Computed values

| Formula | Space group | Functional | max ν_NQR(²⁰⁹Bi) [MHz] |
|---|---|---|---|
| BiSbCl2 | C2/m | r²SCAN | 262.9 |